formula, symmetry, method, remark, result
V8Nb3Hf, P3m1, r2SCAN, -, hull distance 6 meV/atom; cohesion energy 5.29 eV atom⁻¹; total density of states (TDOS) at E_F 1.26 per eV per atom; bare Sommerfeld coefficient 35.6 mJ/(mol K²); mass density 7.82 g/cc; ΔE_f with SOC -0.043 eV atom⁻¹
Fe3Mn, Fm-3m, r2SCAN, -, hull distance 119 meV/atom; cohesion energy 4.19 eV atom⁻¹; total density of states (TDOS) at E_F 0.85 per eV per atom; bare Sommerfeld coefficient 8.00 mJ/(mol K²); mass density 7.37 g/cc
Au3Tm, Pmmn, r2SCAN, 4f levels left out, hull distance 0.0 meV/atom; total density of states (TDOS) at E_F 0.32 per eV per atom; bare Sommerfeld coefficient 3.00 mJ/(mol K²); mass density 16.47 g/cc; ΔE_f with SOC -0.788 eV atom⁻¹
Ni2Fe3TiP6O24, R3, r²SCAN+U, -, hull distance 40 meV/atom; total density of states (TDOS) at E_F 0.26 per eV per atom; bare Sommerfeld coefficient 22.0 mJ/(mol K²); mass density 3.49 g/cc
Ni3Co4, P6_3/m, r2SCAN, -, hull distance 30 meV/atom; cohesion energy 4.69 eV atom⁻¹; total density of states (TDOS) at E_F 0.73 per eV per atom; bare Sommerfeld coefficient 12.11 mJ/(mol K²); mass density 9.22 g/cc
Rb3Cu2F7, I4/mmm, r2SCAN, -, hull distance 30 meV/atom; cohesion energy 3.80 eV atom⁻¹; total density of states (TDOS) at E_F 0.16 per eV per atom; bare Sommerfeld coefficient 4.4 mJ/(mol K²); mass density 4.66 g/cc
Rh5Zr2Si, Pbam, r2SCAN, -, hull distance 0.0 meV/atom; cohesion energy 6.38 eV atom⁻¹; total density of states (TDOS) at E_F 0.43 per eV per atom; bare Sommerfeld coefficient 8.08 mJ/(mol K²); mass density 10.03 g/cc
Au6HfY, Pmm2, r2SCAN, -, hull distance 1 meV/atom; cohesion energy 4.51 eV atom⁻¹; total density of states (TDOS) at E_F 0.33 per eV per atom; bare Sommerfeld coefficient 6.32 mJ/(mol K²); mass density 15.96 g/cc; ΔE_f with SOC -0.646 eV atom⁻¹
Au3V, P4/nmm, r2SCAN, -, hull distance 95 meV/atom; cohesion energy 3.77 eV atom⁻¹; total density of states (TDOS) at E_F 0.29 per eV per atom; bare Sommerfeld coefficient 2.72 mJ/(mol K²); mass density 15.67 g/cc; ΔE_f with SOC -0.048 eV atom⁻¹
LaCu3Mn4O12, Im-3, r²SCAN+U, -, hull distance 0.0 meV/atom; total density of states (TDOS) at E_F 0.15 per eV per atom; bare Sommerfeld coefficient 7.0 mJ/(mol K²); mass density 6.27 g/cc
Ga6V6Sc, Immm, r2SCAN, -, hull distance 122 meV/atom; cohesion energy 4.06 eV atom⁻¹; total density of states (TDOS) at E_F 0.56 per eV per atom; bare Sommerfeld coefficient 17.2 mJ/(mol K²); mass density 6.22 g/cc
AuPd9Ta2, P4/mmm, r2SCAN, -, hull distance 1 meV/atom; cohesion energy 5.09 eV atom⁻¹; total density of states (TDOS) at E_F 0.20 per eV per atom; bare Sommerfeld coefficient 5.5 mJ/(mol K²); mass density 13.67 g/cc; ΔE_f with SOC -0.402 eV atom⁻¹
Pt2Pd6Sb, Immm, r2SCAN, -, hull distance 83 meV/atom; cohesion energy 4.42 eV atom⁻¹; total density of states (TDOS) at E_F 1.00 per eV per atom; bare Sommerfeld coefficient 21.15 mJ/(mol K²); mass density 13.23 g/cc; ΔE_f with SOC -0.133 eV atom⁻¹
CaTi4Te8, R-3m, r²SCAN+rVV10, -, hull distance 56 meV/atom; cohesion energy 4.19 eV atom⁻¹; total density of states (TDOS) at E_F 0.56 per eV per atom; bare Sommerfeld coefficient 17.2 mJ/(mol K²); mass density 5.41 g/cc; ΔE_f with SOC -0.955 eV atom⁻¹
V2AuC, P63/mmc, r2SCAN, -, hull distance 8 meV/atom; cohesion energy 5.54 eV atom⁻¹; total density of states (TDOS) at E_F 0.51 per eV per atom; bare Sommerfeld coefficient 4.84 mJ/(mol K²); mass density 10.44 g/cc; ΔE_f with SOC -0.459 eV atom⁻¹
Ga4Ni4Ba3, I-43m, r2SCAN, -, hull distance 78 meV/atom; cohesion energy 3.59 eV atom⁻¹; total density of states (TDOS) at E_F 0.73 per eV per atom; bare Sommerfeld coefficient 18.9 mJ/(mol K²); mass density 6.67 g/cc